Simulation summary

Crystal, Space group, System, Method, Percentage ratio of third-order to harmonic forces under classical thermal sampling, % of heat-carrying phonon scattering from 4ph processes, Coherence contribution to lattice thermal conductivity in percent
Gd3CuSiS7, P63, at 600 K, DFT (r2SCAN), 23, 10, 19
Mg3MnSe4, No. 31, T = 300 K, r2SCAN+rVV10, 22, 19, 1